Calculated properties

When Mg1 S3 Si1 [P21/m] is calculated with r2SCAN+rVV10, the isochoric heat capacity (50 K) is 20.0 J/(mol K), the isochoric heat capacity (100 K) is 52.5 J/(mol K), the isochoric heat capacity (200 K) is 90.0 J/(mol K), the isochoric heat capacity (298 K) is 105.5 J/(mol K), the isochoric heat capacity (600 K) is 119.0 J/(mol K) and the isochoric heat capacity (1000 K) is 122.5 J/(mol K).
When Al1 Ni12 Pt3 [P4/mmm] is calculated with r²SCAN, the energy above hull is 39 meV/atom, the cohesive energy is 4.94 eV/atom, the states at Fermi level is 1.12 per eV per atom, the unenhanced Sommerfeld coefficient is 42.4 mJ/(mol K²), the density is 11.72 g/cm³ and the formation energy with spin-orbit coupling is -0.160 eV/atom.
We ran PBEsol+DMFT on Au1 V1 [Pmma] and found that its electronic heat capacity coefficient γ is 9.098 mJ/(mol K²).
We ran PBEsol+DMFT on Mo1 S4 Se2 V2 [P-3m1] and found that its electronic heat capacity coefficient γ is 31.869 mJ/(mol K²).
When Cr4 V5 W1 [P4/mmm] is calculated with r²SCAN, the energy above hull is 40 meV/atom, the cohesive energy is 4.51 eV/atom, the states at Fermi level is 0.90 per eV per atom, the unenhanced Sommerfeld coefficient is 21.2 mJ/(mol K²), the density is 8.19 g/cm³ and the formation energy with spin-orbit coupling is 0.020 eV/atom.
When Co1 F6 Mg1 [R-3] is calculated with r2SCAN+U, the isochoric heat capacity (50 K) is 20.8 J/(mol K), the isochoric heat capacity (100 K) is 62.4 J/(mol K), the isochoric heat capacity (200 K) is 124.8 J/(mol K), the isochoric heat capacity (298 K) is 156.0 J/(mol K), the isochoric heat capacity (600 K) is 186.4 J/(mol K) and the isochoric heat capacity (1000 K) is 194.4 J/(mol K).
When Ag2 Ba2 Na1 [P4/mbm] is calculated with r²SCAN, the energy above hull is 1 meV/atom, the cohesive energy is 2.39 eV/atom, the states at Fermi level is 0.62 per eV per atom, the unenhanced Sommerfeld coefficient is 7.35 mJ/(mol K²) and the density is 4.69 g/cm³.
When C1 N4 Ti5 [P-6m2] is calculated with PBEsol+DMFT, the electronic heat capacity coefficient γ is 27.42 mJ/(mol K²).
We ran PBEsol+DMFT on L12 NbCo3 [Pm-3m] and found that its electronic heat capacity coefficient γ is 12.476 mJ/(mol K²).
We ran r²SCAN on NASICON Na4Zr2Si3O12 and found that its vibrational entropy (50 K) is 38 J/(mol K), its vibrational entropy (100 K) is 126 J/(mol K), its vibrational entropy (200 K) is 296 J/(mol K), its vibrational entropy (298 K) is 435 J/(mol K), its vibrational entropy (600 K) is 737 J/(mol K) and its vibrational entropy (1000 K) is 985 J/(mol K).
When B2 Fe5 Ga1 Zr2 [P4/mbm] is calculated with r²SCAN, the energy above hull is 202 meV/atom, the cohesive energy is 5.25 eV/atom, the states at Fermi level is 0.60 per eV per atom, the unenhanced Sommerfeld coefficient is 14.2 mJ/(mol K²) and the density is 7.46 g/cm³.
When Fe5 Ir4 [I4/mmm] is calculated with PBEsol+DMFT, the electronic heat capacity coefficient γ is 126.36 mJ/(mol K²).
We ran r²SCAN on Ag2 Ca4 Rh1 [R-3m] and found that its energy above hull is 73 meV/atom, its cohesive energy is 3.04 eV/atom, its states at Fermi level is 0.46 per eV per atom, its unenhanced Sommerfeld coefficient is 7.49 mJ/(mol K²) and its density is 4.29 g/cm³.
When Ge1 Te1 Zr1 [P4/nmm] is calculated with PET-OMAD-S (machine-learned potential), the lowest optical phonon at the zone centre (negative if imaginary) is 91.32 cm⁻¹, the mean linear thermal expansion coefficient at 300 K is 10.83 10⁻⁶/K, the mean Grüneisen parameter at 300 K is 1.633, the heat capacity at constant pressure at 300 K is 72.66 J/(mol K) and the entropy at 298.15 K is 104.88 J/(mol K).
When amorphous Si62B28Al10 oxynitride with 62% N is calculated with r2SCAN+rVV10 (remark: a learned potential made the glass), the vibrational entropy at 300 K is 1.26 k_B per atom and the zero-point energy is 116 meV/atom.
We ran PET-OMAD-S (machine-learned potential) on In4 Ni1 Pd3 [Im-3m] and found that its mean linear thermal expansion coefficient at 300 K is 18.20 10⁻⁶/K, its mean Grüneisen parameter at 300 K is 2.906, its heat capacity at constant pressure at 300 K is 203.44 J/(mol K) and its entropy at 298.15 K is 341.20 J/(mol K).